Crystal; Space group; Case; Theory; Remark; Result
triclinic Ca₂BC₂N₂(CN); P1, triclinic; -; r2SCAN; -; formation energy -0.37 eV per atom
CsK2As; Fm-3m; -; r²SCAN+rVV10; -; "shear modulus 11 GPa; Young's modulus 27 GPa"
CaAl2Si2-type BaMg₂As₂; -; -; HSE06@PBE; -; calculated band gap 1.71 eV
monoclinic Ba₃PtCd₅; C2, monoclinic; -; r2SCAN; -; calculated band gap 0.00 eV
trigonal ordered Hf₀.₅Zr₀.₅Re₂; P-3m1, trigonal; -; PBE; -; "density 16.09 g/cm³; energy above competing phases 0 meV/atom; cohesive energy 7.70 eV/atom; states at Fermi level 0.82 per eV per atom"
A15 Mo₃Si; Pm-3n, cubic; -; PET-OMAD-S (machine-learned potential); without LO-TO splitting; highest zone-center phonon 340 cm⁻¹
EuPdAs; P63/mmc; -; PBE; -; magnetic moment 2.19 μB per atom
CaSb2; P21/m; -; r2SCAN; -; "density 5.34 g/cm³; energy above competing phases 17 meV/atom; cohesive energy 3.10 eV/atom; states at Fermi level 0.082 per eV per atom"
Ba3Pd; P-3m1; -; PBEsol with the coupling to phonons; -; Sommerfeld coefficient γ 8.82 mJ/(mol K²)
orthorhombic Y₂Pt₃Si; Cmce, orthorhombic; -; r2SCAN; -; "density 11.40 g/cm³; energy above competing phases 57 meV/atom; cohesive energy 6.24 eV/atom; states at Fermi level 0.50 per eV per atom"
orthorhombic Sn₂GeSiO₈; Cmmm, orthorhombic; -; MACE-MPA-0+D3(BJ) (machine-learned potential); -; lowest optical phonon at the zone centre (negative if imaginary) 125.7 cm⁻¹
trigonal CsAu₃Se₂; P-3m1, trigonal; -0.75% biaxial strain in the (10-10) plane; PBEsol; -; static dielectric constant 9.5
trigonal Pt₂B; P-3m1, trigonal; -; PBE; -; "density 16.56 g/cm³; cohesive energy 5.94 eV/atom; states at Fermi level 0.32 per eV per atom"
NaMgNbO4; Imma; -; r2SCAN; -; formation energy -2.71 eV per atom
tetragonal AlB₂P₃; I-4m2, tetragonal; -; PBE; -; "shear modulus (Hill average) 95.23 GPa; Young's modulus (Hill average) 227.6 GPa; elastic constant C11 263.9 GPa; elastic constant C12 28.09 GPa; elastic constant C13 69.12 GPa"
rhombohedral Sc₄C₃; R-3m, rhombohedral; -; PBE; -; calculated band gap 0.23 eV